Measurements on UCu5 yield a Sommerfeld coefficient of 85.8 mJ/(mol K²).